At the r2SCAN with HSE06's opening level, the amorphous SiO₂/largely crystalline HfO₂ stack with an Sn–W oxide layer (50% Sn, 50% W) at a total cation areal density of 10.9×10¹⁴ cm⁻² (remark: a learned potential made the glass; this method failed its lab check) shows a calculated bandgap (slab calculation) of 3.518 eV.